{"compound": "rhombohedral NiGeO₃", "space_group": "R-3", "method": "CHGNet 0.3.0 (machine-learned potential)", "conventional cell volume (hexagonal axes) [Å³]": 299.4, "number of atoms in the cell": 30}